DFT (PBE) gives Ni₃Zr [Pm3̄m] a density ρ of 8.40 g cm⁻³, an E_hull (compound itself excluded from the hull) of 43 meV per atom, a cohesive energy per atom of 5.55 eV atom⁻¹ and a D(EF) of 0.42 per eV per atom. In experiments on Ni3Zr (P63/mmc), the density is 8.3 g/cm³.
r2SCAN meta-GGA gives Ra2MgPoO6 [Fm-3m] a density ρ of 8.69 g cm⁻³, an E_hull (compound itself excluded from the hull) of -52 meV per atom and a cohesive energy per atom of 4.59 eV atom⁻¹.
r2SCAN meta-GGA predicts that ZrY₂O₄S [R3̄m] has a density ρ of 5.30 g cm⁻³, an E_hull (compound itself excluded from the hull) of 51 meV per atom and a cohesive energy per atom of 7.08 eV atom⁻¹.
r2SCAN meta-GGA predicts that ZnBe₅Zr₃ [Amm2] has a density ρ of 4.99 g cm⁻³, a cohesive energy per atom of 4.38 eV atom⁻¹ and a D(EF) of 0.567 per eV per atom.
r2SCAN+rVV10 predicts that InMg₃S₄ [P4/mmm] has a density ρ of 3.48 g cm⁻³, an E_hull (compound itself excluded from the hull) of 83 meV per atom, a cohesive energy per atom of 3.92 eV atom⁻¹ and a D(EF) of 0.07 per eV per atom.
r2SCAN meta-GGA gives AlPtLa [P4/nmm] a density ρ of 9.02 g cm⁻³, a cohesive energy per atom of 5.49 eV atom⁻¹ and a D(EF) of 0.593 per eV per atom.
r2SCAN+rVV10 predicts that NaGeBr₃ [Cc] has a density ρ of 3.95 g cm⁻³ and a cohesive energy per atom of 2.96 eV atom⁻¹.
r2SCAN meta-GGA gives mu-Co₇Ta₆ a density ρ of 14.21 g cm⁻³, an E_hull (compound itself excluded from the hull) of 65 meV per atom and a cohesive energy per atom of 6.34 eV atom⁻¹.
r2SCAN meta-GGA predicts that Ir₄CoRe [Amm2] has a density ρ of 20.39 g cm⁻³, a cohesive energy per atom of 6.86 eV atom⁻¹ and a D(EF) of 0.78 per eV per atom.
r2SCAN meta-GGA gives Bi₂Mn₂Ca₃Te₂ [R3̄m] a density ρ of 5.53 g cm⁻³, an E_hull (compound itself excluded from the hull) of 5 meV per atom and a cohesive energy per atom of 3.51 eV atom⁻¹.
DFT (PBE) predicts that Cu₂SrBaO₄ [I4/mmm] has a density ρ of 5.91 g cm⁻³, an E_hull (compound itself excluded from the hull) of 58 meV per atom, a cohesive energy per atom of 4.51 eV atom⁻¹ and a D(EF) of 0.19 per eV per atom.
DFT (PBEsol) gives hexagonal close-packed yttrium a density ρ of 4.706 g cm⁻³, an average nearest-neighbor distance of 3.485 angstrom, a length of lattice vector a of 3.598 angstrom, a length of lattice vector c of 5.598 angstrom and an avg. NN distance at the Y site (12 neighbors) of 3.542 angstrom. Experimentally, Y (P63/mmc) has a density of 4.47 g/cm³ (hcp, 293 K) and a = 3.65, c = 5.73 Å (hexagonal).
r2SCAN meta-GGA predicts that Co2IO6 [R3] has a density ρ of 5.74 g cm⁻³, an E_hull (compound itself excluded from the hull) of 73 meV per atom and a cohesive energy per atom of 3.84 eV atom⁻¹.
r2SCAN meta-GGA gives ordered Rb₀.₅K₁.₅O [P4₂/mcm] a density ρ of 2.88 g cm⁻³, an E_hull (compound itself excluded from the hull) of 8 meV per atom and a cohesive energy per atom of 2.63 eV atom⁻¹.
r2SCAN meta-GGA gives HfScAcBaO₆ [P1] a density ρ of 7.98 g cm⁻³ and a cohesive energy per atom of 7.02 eV atom⁻¹.
r2SCAN+rVV10 predicts that Pb₄CuRb₃ [Pmmn] has a density ρ of 6.13 g cm⁻³ and a cohesive energy per atom of 2.60 eV atom⁻¹.
r2SCAN meta-GGA predicts that Cu₅LiSi₂ [P2₁/m] has a density ρ of 6.75 g cm⁻³, an E_hull (compound itself excluded from the hull) of 40 meV per atom, a cohesive energy per atom of 3.92 eV atom⁻¹ and a D(EF) of 0.26 per eV per atom.
r2SCAN+rVV10 gives ordered PbBr₀.₅Cl₁.₅ [Pmc2₁] a density ρ of 6.27 g cm⁻³, an E_hull (compound itself excluded from the hull) of 3 meV per atom and a cohesive energy per atom of 3.31 eV atom⁻¹.
r2SCAN+rVV10 gives inverse perovskite Ba₃SiO a density ρ of 4.99 g cm⁻³, an E_hull (compound itself excluded from the hull) of -32 meV per atom and a cohesive energy per atom of 4.32 eV atom⁻¹.
DFT (PBEsol) predicts that Na₄H₃Cl [Pm3̄m] has a density ρ of 1.575 g cm⁻³, an average nearest-neighbor distance of 2.581 angstrom, a length of lattice vector a of 5.161 angstrom, an average bond length from Cl to its 6 closest atoms of 2.581 angstrom and an average bond length from H to its 6 closest atoms of 2.581 angstrom.
DFT (PBEsol) predicts that InPd₄RhSe [P4/mmm] has a density ρ of 10.78 g cm⁻³ and a D(EF) of 0.27 per eV per atom.
r2SCAN meta-GGA predicts that Mn₂NiK₂S₄ [C222] has a density ρ of 3.07 g cm⁻³, an E_hull (compound itself excluded from the hull) of 60 meV per atom and a cohesive energy per atom of 3.83 eV atom⁻¹.
r2SCAN meta-GGA gives AlCaLi [Imma] a density ρ of 1.78 g cm⁻³, an E_hull (compound itself excluded from the hull) of 2 meV per atom, a cohesive energy per atom of 2.61 eV atom⁻¹ and a D(EF) of 0.46 per eV per atom.
r2SCAN meta-GGA predicts that ν-DyBO3 [P-1] has a density ρ of 6.67 g cm⁻³ and an E_hull (compound itself excluded from the hull) of 23 meV per atom. Measurements on it find a density of 7.113 g/cm³ (χ-DyBO3 (triclinic), polymorph made under high pressure).